formula  space group  functional  remark  total magnetic moment [μB/formula unit]
olivine-type cadmium orthogermanate  Pnma  HSEsol  -  0.00
Co2PCl  P3m1  PBEsol  another spin order may be lower  2.0
LiMgFeO3  Imm2  rSCAN  -  0.00
magnesium scandium selenide  Cmmm  HSE06+D3  -  0.00
Ru2FeSn  Fm-3m  AM05  -  4.08
La2FeO2Cl4  P-4m2  r2SCAN+rVV10  -  0.00
Na2In2SnS6  I-42d  r2SCAN+rVV10  -  0.00
ZrBeAsP  Cc  r²SCAN  -  0.00
Mg2Cr3CoO8  C2/m  PBE+U  another spin order may be lower  3.00
ZnIn3AsSe4  P1  r2SCAN+rVV10  -  0.00
V3Mo3Al2  R32  r²SCAN  -  1.11
Nb2Sn2C  P63/mmc  r²SCAN  -  0.00
Hf3Te2  I4/mmm  r2SCAN+rVV10  -  0.00
KIn4Cl5  P-1  r2SCAN+rVV10  -  0.00
Ta3Co2Mo4  P-3m1  r²SCAN  another spin order may be lower  4.21
MnInO(AsO4)  P1  r2SCAN+U+rVV10  -  0.00
Si2Sb2H7  P-1  r²SCAN  -  0.00
ScNiZn  Cmcm  r2SCAN+rVV10  -  0.00
Fe2CuAl3  P4/mmm  BEEF-vdW  -  0.00
MoV3Se8  C2/m  HSEsol  another spin order may be lower  5.19
HfTiRe2  Fm-3m  r²SCAN  -  0.00
ZrRuP2  Pnma  r2SCAN+rVV10  -  0.00
CuCoInO4  P2/m  r2SCAN+U  -  0.00
Sr4Pd3Zn  Pmm2  r2SCAN+rVV10  -  0.00
wurtzite-derived Zn2PN3  -  r2SCAN+rVV10  -  0.00
Y4CoSe3  P2/c  r²SCAN  -  0.00
GdPt  Pnma  optB88-vdW  -  7.1
CsFe2Sb2  I4/mmm  PBEsol  doubtful: the cells may differ in a second way, such as a distortion that only some of them made, so their differences needn't come from the stated change; another spin order may be lower  3.71
Ti2Ru3Ga2  I4/mmm  SCAN  -  0.00
ZrIn4  Cmcm  r²SCAN  -  0.00
NaMoO3  Im-3  r²SCAN  -  0.00
Tl2TiFCl4  P4/mmm  LDA  another spin order may be lower  1.00